DFT results

r²SCAN gives Y4Ir3Ga16 [P4/mmm] a calculated band gap with spin-orbit coupling of 0.00 eV.
r²SCAN predicts that intermetallic ScHfRuZn [P4mm, no. 99] has a calculated band gap with spin-orbit coupling of 0.00 eV.
r²SCAN predicts that Ba3Au3O [C2/m] has a calculated band gap with spin-orbit coupling of 0.00 eV.
r²SCAN gives the hafnium gold antimonide Hf₆AuSb₂ [P-62m, no. 189] a calculated band gap with spin-orbit coupling of 0.00 eV.
r²SCAN predicts that ScCuAuIn [F-43m] has a calculated band gap with spin-orbit coupling of 0.00 eV.
r2SCAN+rVV10 gives the strontium copper manganese telluride SrCuMnTe₃ [Cmcm, no. 63] a calculated band gap with spin-orbit coupling of 0.00 eV.
r²SCAN predicts that the chromium iridium boride Cr₂IrB₂ [Cmcm, no. 63] has a calculated band gap with spin-orbit coupling of 0.00 eV.
HSE predicts that the silver tin telluride Ag₄Sn₂Te₅ [R-3m, no. 166] has a calculated band gap with spin-orbit coupling of 0.00 eV.
HSE predicts that ordered Ga₀.₁₂₅Al₀.₈₇₅N [Cm, no. 8] has a calculated band gap with spin-orbit coupling of 5.23 eV.
r²SCAN gives intermetallic Pd₃Au₂Sn₈ [Cmmm, no. 65] a calculated band gap with spin-orbit coupling of 0.00 eV.
r²SCAN predicts that intermetallic La₅AuGa₂ [I4/mcm, no. 140] has a calculated band gap with spin-orbit coupling of 0.00 eV.
r2SCANh gives the lanthanum titanium oxide La₂Ti₃O₉ [C2/m, no. 12] a calculated band gap with spin-orbit coupling of 3.34 eV, a density of 5.41 g/cm³ and an energy above competing phases of 30 meV/atom.
HSE predicts that the zirconium gold antimonide Zr₂AuSb₃ [P-4m2, no. 115] has a calculated band gap with spin-orbit coupling of 0.00 eV.
r²SCAN gives PtRhTe2 [Amm2] a calculated band gap with spin-orbit coupling of 0.00 eV.